We ran r²SCAN shifted to the HSE06 gap on RbAuSiH6 [P1] and found that its threshold energy for direct absorption of 1 per micrometer is 4.95 eV, its calculated excess of the optical onset over the energy gap is 0.07 eV, its threshold energy for direct absorption of 10 per micrometer is 5.09 eV, its α_direct at λ = 589 nm is 0.00 per μm and its theoretical maximum power conversion efficiency of a 0.5 μm thick solar cell from direct absorption is 0.0 %.

When CsBaF3 [C2/c] is calculated with r²SCAN shifted to the HSE06 gap, the threshold energy for direct absorption of 1 per micrometer is 8.04 eV, the calculated excess of the optical onset over the energy gap is 0.46 eV, the threshold energy for direct absorption of 10 per micrometer is 9.07 eV, the α_direct at λ = 589 nm is 0.00 per μm and the theoretical maximum power conversion efficiency of a 0.5 μm thick solar cell from direct absorption is 0.0 %.